Calculated properties

formula, symmetry, functional, result
Sr5Ag2Zn, I4/mcm, r2SCAN, convex hull distance ΔE_hull 3 meV per atom; cohesive energy E_c 2.22 eV atom⁻¹; density of states at the Fermi level 0.57 per eV per atom; bare linear specific-heat coefficient γ_b 10.88 mJ/(mol K²); volumetric mass density 4.15 g/cm³
NbCu2Zn3, P4/mmm, r2SCAN, convex hull distance ΔE_hull 42 meV per atom; cohesive energy E_c 3.22 eV atom⁻¹; density of states at the Fermi level 0.36 per eV per atom; bare linear specific-heat coefficient γ_b 5.04 mJ/(mol K²); volumetric mass density 8.49 g/cm³
La3GeN, Pm-3m, r²SCAN+rVV10, convex hull distance ΔE_hull 35 meV per atom; cohesive energy E_c 5.38 eV atom⁻¹; density of states at the Fermi level 0.60 per eV per atom; bare linear specific-heat coefficient γ_b 7.05 mJ/(mol K²); volumetric mass density 6.67 g/cm³
V2RuIr5, Amm2, r2SCAN, convex hull distance ΔE_hull 0.0 meV per atom; cohesive energy E_c 6.91 eV atom⁻¹; density of states at the Fermi level 0.48 per eV per atom; bare linear specific-heat coefficient γ_b 9.12 mJ/(mol K²); volumetric mass density 17.62 g/cm³; formation enthalpy with spin-orbit coupling -0.506 eV atom⁻¹